Q: What does r²SCAN give for Bi2O3 (C2/m)?
A: The cell volume V (Z = 2) is 164.9 Å³ and the volume per atom is 16.49 Å³.

Task: estimate the r²SCAN+rVV10 result for Cs2TlCaBr6 (Fm-3m, no. 225).
Answer: unit cell volume 1502 Å³, number of formula units Z 4 and volume per atom 37.54 Å³

Q: What does r²SCAN+D4 give for SiNF (R-3m)?
A: The volume of the unit cell (hexagonal axes, Z = 6) is 205.9 Å³.

Q: What does GGA-PBEsol give for Ca2ZrO4 (Pbam, no. 55)?
A: The unit cell volume (14 atoms) is 182.0 Å³ and the volume per atom is 13.00 Å³.

Task: estimate the PBE+D3(BJ) result for ordered BiSbS1.5Te0.5Se (Pm, no. 6).
Answer: unit cell volume (20 atoms) 534.3 Å³

Q: What does HSE06 give for SrCa2PdAl3Ge2 (Amm2, no. 38)?
A: The unit cell volume is 384.0 Å³ and the number of atoms in the cell is 18.

Q: What does GGA-PBEsol give for B20 RhSn?
A: The unit cell volume (Z = 4) is 134.8 Å³ and the volume per atom is 16.86 Å³.

Task: estimate the r²SCAN result for Li2CoF4 (P1, no. 1).
Answer: cell volume V 287.8 Å³ and number of atoms in the cell 28

Task: estimate the r²SCAN result for AuInGa2O6 (P2/m).
Answer: cell volume (10 atoms) 112.4 Å³

Task: estimate the r²SCAN result for ZrTiTaGe2 (Cmmm, no. 65).
Answer: cell volume 345.1 Å³ and number of atoms in the cell 20

Task: estimate the MACE-MPA-0 (machine-learned potential) result for In2PSb (P-4m2).
Answer: unit cell volume (4 atoms) 100.7 Å³

Q: What does GGA-PBEsol give for ordered Mg0.2Cd0.8Te0.2S0.8 (Imm2, no. 44)?
A: The unit cell volume (20 atoms) is 519.9 Å³ and the volume per atom is 26.00 Å³.

Task: estimate the LDA result for Ga2BiAs (R3m, no. 160).
Answer: unit cell volume (hexagonal axes, 12 atoms) 315.8 Å³ and volume per atom 26.32 Å³

Task: estimate the GGA-PBEsol result for Ga6PAs5 (Cm).
Answer: unit cell volume 533.0 Å³ and number of atoms in the cell 24

Q: What does GGA-PBEsol give for RuCo2PtSi8 (Pmmm, no. 47)?
A: The cell volume (12 atoms) is 166.0 Å³.

Q: What does r²SCAN+rVV10 give for SrC2O2N2 (C2, no. 5)?
A: The cell volume V is 163.4 Å³ and the number of atoms in the cell is 14.